Simulation summary

ordered Ba0.75Sr0.25O in Pm-3m, cubic
functional: r2SCAN
DOS effective mass md* of the conduction band: 1.2 m_e
Nc at 300 K: 3.3e+19 per cm³
splitting between the lowest and second-lowest conduction bands: 0.00 eV
hole eff. mass: 1.0 m_e
hole density-of-states effective mass: 4.0 m_e
valence-band effective DOS at 300 K: 2e+20 per cm³

Np2Zr2O5Se2 in I4/mmm
functional: r2SCAN
DOS effective mass md* of the conduction band: 1.4 m_e
Nc at 300 K: 4.2e+19 per cm³
ΔE to next CB (same spin): 0.02 eV
exchange splitting between the conduction band minima of the two spin channels: 0.11 eV
hole eff. mass: 4.3 m_e
hole density-of-states effective mass: 4.1 m_e